[r2SCAN+rVV10] Fe3Ni3Zn2C2 [Fmmm]: density of states within about 0.4 eV of the Fermi energy = 0.632 states/eV per atom, degree of spin polarisation around EF = -25.49 %, largest atomic spin magnetic moment = 2.404 μB, ΔE_mix vs. Pm3̄m Fe₃ZnC and Pm3̄m Ni₃ZnC = -6.076 meV/atom
[DFT (r2SCAN)] SnPbTe2 [P-6m2], 4 + 4 superlattice: density of states within about 0.4 eV of the Fermi energy = 0.138 states/eV per atom
[DFT-PBEsol] FeLaMg₂Ba [Imma], chemically ordered, C2/m: density of states within about 0.4 eV of the Fermi energy = 0.778 states/eV per atom, configurational energy (P4/mmm ordering taken as zero) = 36.05 meV/atom
[MN15-L] Ge4Si11C [Pm], neutral Si vacancy (site 8 of 11), 32-atom cell: density of states within about 0.4 eV of the Fermi energy = 0.125 states/eV per atom
[DFT (r2SCAN)] MgLa2Au3Ga4 [P-4m2], neutral La vacancy, 30-atom cell: density of states within about 0.4 eV of the Fermi energy = 0.491 states/eV per atom
[hybrid DFT (HSE06)] Pt₄Ir₅CoGd₂ [Immm] (remark: doubtful: the cell isn't fully relaxed): density of states within about 0.4 eV of the Fermi energy = 0.442 states/eV per atom, degree of spin polarisation around EF = -8.82 %, largest atomic spin magnetic moment = 7.058 μB, ΔE_mix vs. P6/mmm GdIr₃Pt₂ and P6/mmm GdCo₃Pt₂ = -23.16 meV/atom
[DFT-PBEsol] InCuAuY [Imm2]: density of states within about 0.4 eV of the Fermi energy = 0.380 states/eV per atom, highest Γ-point phonon frequency of the simulation cell = 177.4 cm⁻¹
[HSE12s] Ti₂Hf₅C₇ [C2/m], N substituting for C (site 2 of 4), sublattice concentration 1/21: density of states within about 0.4 eV of the Fermi energy = 0.095 states/eV per atom